First-principles data

* Al5 Fe4 W1 in P4/mmm, #123: r2SCAN formation energy -0.2 eV/atom
* Fe1 Mn1 Ru1 V1 in F4̄3m, #216: r2SCAN states at the Fermi level 0.93 per eV per atom
* SrInAs in P-6m2: r2SCAN density of states within about 0.2 eV of the Fermi level 0.388 states/eV per atom, mean Fermi velocity 5.949 10⁵ m/s
* K1 O12 P3 Sn4 in R3c, #161: r²SCAN with spin–orbit coupling valence spin splitting 0.00 meV, conduction split off energy 0.054 eV, conduction spin splitting 22 meV, conduction spin splitting coefficient α 0.22 eV Å
* Ge4S3Te in R3m: PET-OMAD-S (machine-learned potential) lowest optical phonon at the zone centre (negative if imaginary) 49.81 cm⁻¹
* Pb2VO2(SeO3)2Cl in P21: rVV10 formation energy -1.5 eV/atom
* Hf1 Rh4 Si1 Zn2 in P4/mmm, #123: r2SCAN states at Fermi level with spin-orbit coupling 0.20 per eV per atom, cohesive energy with spin-orbit coupling 5.16 eV/atom
* Cu1 Mg3 Zn2 in Cmcm, #63: r2SCAN interband ε2 (0.5 eV) 122, interband ε2 (0.75 eV) 91, interband ε2 (1 eV) 75, interband ε2 (1.25 eV) 52, interband ε2 (1.5 eV) 35, interband ε2 (2 eV) 18
* Cu1 La3 Se7 Si1 in P6₃, #173, vacant La site (Va(La)), in the growth that favours it most: r²SCAN+rVV10 with HSE06 band edges (remark: further charges may be stable) formation energy with Fermi level at valence band top (charge +3) 2.52 eV, formation energy with Fermi level at valence band top (charge +1) 2.17 eV, formation energy with Fermi level at valence band top (charge -1) 3.36 eV, formation energy with Fermi level at valence band top (charge -2) 3.50 eV, formation energy with Fermi level at valence band top (charge -3) 4.69 eV
* Bi2 Cs1 Tl5 in Immm, #71: r²SCAN+rVV10 absorption of a small sphere in water (400 to 700 nm) 12 μm²/μm³, absorption of a small sphere in water (700 to 1350 nm) 4.8 μm²/μm³
* Cu4Au4Ga in I4/mmm: r2SCAN interband ε2 (3 eV) 7.7, interband ε2 (5 eV) 5.3
* BaMg2(AsO4)2 in R-3, at 300 K: r2SCAN median speed (heat carriers along the best direction) 2.1 km/s, median lifetime (heat carriers along the best direction) 3.3 ps
* Ca2Sn3O8 in C2/m: r2SCAN rms displacement along one axis at 298 K (Ca) 0.079 Å, rms displacement along one axis at 298 K (Sn) 0.065 Å, rms displacement along one axis at 298 K (O) 0.080 Å
* B2 Ba1 O6 Ru1 in R3̄c, #167: r2SCAN quadrupole coupling size (Ru) 234 MHz, highest NQR line (Ru) 70.2 MHz, field gradient Vzz (B) 2.67 ×10²¹ V/m², field gradient's asymmetry (B) 0.00, quadrupole coupling size (B) 2.62 MHz, highest NQR line (B) 1.31 MHz
* PbAt2 in P63mc, sheet, 2 layers: HISS+SOC surface ionization energy 5.6 eV
* Zn3As2O6 in Pbam, at 300 K: r2SCAN median free path (heat carriers) 38 nm, median speed (heat carriers) 1.9 km/s, median lifetime (heat carriers) 16 ps
* Cr1 F6 Fr2 Rb1 in Fm3̄m, #225: r²SCAN+U site moments (Cr) 2.42 μB
* cubic Hf3N4 in I-43d: DD-r²SCANH with spin-orbit coupling excess of the least direct gap over the band gap by DD-r2SCANH 0.00 eV
* Ca2ZnSn in P21/m: r2SCAN interband ε2 (0.5 eV) 5.5, interband ε2 (0.75 eV) 15, interband ε2 (1 eV) 26, interband ε2 (1.25 eV) 36, interband ε2 (1.5 eV) 29, interband ε2 (2 eV) 20
* At2 Ba7 H12 in P6̄, #174: r2SCAN mean Bader basin volume (Ba) 27.7 Å³, mean Bader basin volume (H) 13.9 Å³, mean Bader basin volume (At) 46.7 Å³
* La2RhGa in P21/m: r2SCAN electrons per atom (filled shells, Ga 4s) 1.2, band centre from the Fermi level (filled shells, Ga 4s) -6.16 eV, electrons per atom (filled shells, Ga 4p) 2.0, band centre from the Fermi level (filled shells, Ga 4p) -1.77 eV
* C₁₁H₁₂N₂O₉ in P1̄, #2: r²SCAN+rVV10 shifted to the HSE06 gap refractive index at long wavelengths 1.76, electronic permittivity 3.09, refractive index at 589 nm 1.81, birefringence at long wavelengths 0.429, birefringence at 589 nm 0.498, Abbe number 17
* NiAs-type lanthanum monoiodide: r²SCAN+rVV10 percent change of axes for 1 percent of volume (a) 0.36, percent change of axes for 1 percent of volume (c) 0.29
* kyanite (Al₂SiO₅), Al-site Hg (Hg(Al)) (site 2 of 4), 1 in 8: HSE06 calculated widest gap near the Fermi level 3.939 eV, calculated gap between filled and empty levels 1.294 eV, net spin moment of the cell 1 μB, largest spin moment on one atom 0.338 μB; vs expt.: undoped Al2SiO5 (kyanite, P-1): band gap 9.4 eV (300 K, normal-incidence specular reflectance)